DFT results

## Fm-3m Pt(111) on R-3m B13C2(0001)
r2SCAN+rVV10 results
ideal work of separation: 5.02 J/m²
minimum atom–atom distance between film and substrate: 2.08 Å
Φ(Pt) − Φ(B13C2): 0.518 eV

## tetragonal WO3 (001)/α-SeO2 (100) stack
r2SCAN+rVV10 results
ideal work of separation: 0.389 J/m²
minimum atom–atom distance between film and substrate: 2.22 Å
interface dipole Δ: -0.233 eV

## trigonal GeO2 (10-10)/orthorhombic FeP2 (001) stack
r2SCAN+rVV10 results
ideal work of separation: 2.83 J/m²
minimum atom–atom distance between film and substrate: 1.61 Å

## rhombohedral Ti8C5 (01-12)/tetragonal Sr3Ti2O7 (001) stack
r2SCAN+rVV10 results
remark: this method failed a lab check: work of separation
ideal work of separation: 1.26 J/m²

## orthorhombic Ag2GeS3 (100)/cubic antiperovskite Ca3PN (110) stack
r2SCAN+rVV10 results
ideal work of separation: 1.10 J/m²
minimum atom–atom distance between film and substrate: 2.45 Å
interface dipole Δ: 2.63 eV

## tetragonal YSi2 (001)/tetragonal CdSnAs2 (100) stack
r2SCAN+rVV10 results
remark: this method failed a lab check: work of separation
ideal work of separation: 1.03 J/m²

## cubic NdSe (100)/fcc Cu (100) stack, fit 3
r2SCAN+rVV10 results
ideal work of separation: 1.76 J/m²
minimum atom–atom distance between film and substrate: 2.70 Å
Φ(NdSe) − Φ(Cu): -1.70 eV

## monoclinic VS4 (11-1)/rhombohedral Cs2O (0001) stack
r2SCAN+rVV10 results
ideal work of separation: 0.309 J/m²
minimum atom–atom distance between film and substrate: 3.36 Å
interface dipole Δ: 2.22 eV

## cubic Mg2Ge (110)/rhombohedral InF3 (01-12) stack
r2SCAN+rVV10 results
ideal work of separation: 1.99 J/m²
minimum atom–atom distance between film and substrate: 1.91 Å
interface dipole Δ: -0.86 eV

## CuPd(110) on Mo2C(110) (ζ-Fe2N structure)
r2SCAN+rVV10 results
ideal work of separation: 3.75 J/m²
W_adh (upper limit 2 × metal surface energy): 3.75 J/m²
contact angle (CA): 23.1 degrees
interlayer distance at the interface: 1.71 Å

## triclinic Fe3Al2Si3 (001)/rhombohedral KSmS2 (0001) stack
r2SCAN+rVV10 results
ideal work of separation: 0.56 J/m²
minimum atom–atom distance between film and substrate: 2.27 Å
interface dipole Δ: 4.47 eV

## Fm-3m LiBr(110) on I-42d CuInS2(110)
r2SCAN+rVV10 results
ideal work of separation: 0.692 J/m²
minimum atom–atom distance between film and substrate: 2.49 Å
interface dipole Δ: -0.681 eV